Computed values

Task: estimate the r²SCAN result for Cs₄TlCl₅ (space group #79).
Answer: volume of the unit cell (20 atoms) 820.8 Å³

Q: What does r²SCAN give for double perovskite Sr₂CaIrO₆?
A: The conventional cell volume (20 atoms) is 275.4 Å³.